First-principles data

compound, space group, case, functional, result, lab value
FeIrBr₆, P3̄1c, -, r²SCAN+U+rVV10, average Bader volume per Fe atom 10.4 Å³; average Bader volume per Ir atom 16.2 Å³; average Bader volume per Br atom 31.0 Å³, -
KV₃O₈, P2₁/m, -, a fit to the RPA's screening (on r²SCAN's bands), range-separation parameter μ 1.34 Å⁻¹, -
GeS(001) (Pnma) on CsAuCl₃(112) (I4/mmm), -, -, r²SCAN+rVV10, work of separation per unit area 0.19 J m⁻²; closest atomic contact across the interface 3.18 Å; interface dipole potential -0.43 eV, -
Ge, -, nearest-neighbor Oᵢ–P_Ge pair, DFT-r2SCAN, binding energy for P_Ge¹⁺ + Oᵢ⁰ → (P_Ge-Oᵢ)¹⁺ (isolated defects minus complex) 0.48 eV, -
Sc3GaN4, Pmmm, +2.4% biaxial strain in the (010) plane, DFT-r2SCAN, theoretical bandgap 0.89 eV, -
Pnma LaScO3(100) on I4mm Pb2ZrTiO6(100) [perovskite (110)], -, -, r²SCAN+rVV10, closest atomic contact across the interface 1.98 Å, -
Mg4AuGa3, P4/mmm, -, DFT-r2SCAN, imaginary part of the dielectric constant due to interband transitions at 0.5 eV 99; imaginary part of the dielectric constant due to interband transitions at 0.75 eV 43; imaginary part of the dielectric constant due to interband transitions at 1 eV 35; imaginary part of the dielectric constant due to interband transitions at 1.25 eV 20; imaginary part of the dielectric constant due to interband transitions at 1.5 eV 11; imaginary part of the dielectric constant due to interband transitions at 2 eV 4.5, -
γ-TeO2, P212121, Te vacancy, r²SCAN with HSE06 band edges, (1+/0) CTL below the CBM 3.53 eV; (0/4−) CTL above the VBM 1.74 eV; (0/4−) CTL below the CBM 2.51 eV, -
Sr3La4O9, Cc, -, DFT-r2SCAN, total (electronic + ionic) dielectric constant 27.0, -
WSe2 on Mo0.25W0.75Se2, -, -, HSE06 with r²SCAN's spin-orbit shift, theoretical energy gap of Mo₀.₂₅W₀.₇₅Se₂ 1.74 eV; theoretical energy gap of WSe₂ 1.72 eV, -
GaS, R3m, -, r²SCAN+rVV10, modulus of rigidity 23.3 GPa; Young modulus 57.5 GPa; Poisson's ratio σ 0.23; crystal density 3.92 g cm⁻³; B 28.3 GPa; universal anisotropy 3.7, "GaS (P63/mmc): bulk modulus = 37 GPa; GaS (hexagonal (lamellar), P63/mmc): density = 3.86 g/cm³"
NiCu₂, P3̄m1, "(101̄0) surface, 10.8 Å film", DFT-HSE06, theoretical bandgap 0.00 eV, -